DFT results

According to N12-SX, zincblende SeZn (F-43m, #216) has a volume of the conventional unit cell (8 atoms) of 182.8 Å³ and a volume per atom of 22.84 Å³.

At the rev-vdW-DF2 level, Sn4Ge4Se5Te3 (Pm) shows a volume of the conventional unit cell (16 atoms) of 439.1 Å³.

According to r²SCAN+U+rVV10, tetragonal Br6ClCsMo2 (I4_1/amd, #141) has a cell volume (Z = 4) of 1192 Å³ and a volume per atom of 29.79 Å³.

According to r²SCAN+U, tetragonal Co2O4Si (I-42d, #122) has a volume of the conventional unit cell of 322.6 Å³ and a number of atoms in the cell of 28.

At the SevenNet-l3i5 (machine-learned potential) level, monoclinic CdMg2O6Zn3 (Cm, #8) shows a unit-cell volume of 313.6 Å³, a number of formula units Z of 2 and a volume per atom of 13.07 Å³.

According to DFT-r2SCAN, orthorhombic Cr3Ge2Mn5Si2W4 (Fmm2, #42) has a unit-cell volume of 800.2 Å³, a number of formula units Z of 4 and a volume per atom of 12.50 Å³.

According to DFT (LDA), tetragonal CuIr3 (P4/mmm, #123) has a volume of the conventional unit cell of 52.80 Å³ and a number of formula units Z of 1.

According to DFT-r2SCAN, TiIrP (P63mc) has a conventional cell volume of 88.26 Å³ and a number of formula units Z of 2.

According to r²SCAN+D4, tetragonal Bi2O2Te (I4/mmm, #139) has a unit cell volume of 201.0 Å³ and a number of atoms in the cell of 10.

At the DFT-r2SCAN level, trigonal Hf7S24Sb4TaTl3 (P312, #149) shows a volume of the conventional unit cell (Z = 1) of 1118 Å³ and a volume per atom of 28.67 Å³.

According to DFT-PBEsol, orthorhombic Pt6Zn5Zr (Cmmm, #65) has a unit cell volume (Z = 2) of 351.3 Å³ and a volume per atom of 14.64 Å³.

At the PET-OMat-S (machine-learned potential) level, TiCr6Ge6 (P6/mmm) shows a unit-cell volume (13 atoms) of 179.3 Å³.

According to r²SCAN+D3(BJ), orthorhombic C4H12Ge (Pnma, #62) has a cell volume (Z = 4) of 636.6 Å³.

According to DFT (LDA), monoclinic C3H3BrN2O3 (P2_1/m, #11) has a unit-cell volume of 252.5 Å³, a number of formula units Z of 2 and a volume per atom of 10.52 Å³.

According to PBEsol+D3(BJ), rhombohedral CP2Zn (R-3m, #166) has a cell volume V (hexagonal axes) of 204.9 Å³, a number of atoms in the cell of 12 and a volume per atom of 17.07 Å³.

At the DFT-r2SCAN level, tetragonal Al3Co2Ru (P4/mmm, #123) shows a conventional cell volume (6 atoms) of 72.41 Å³.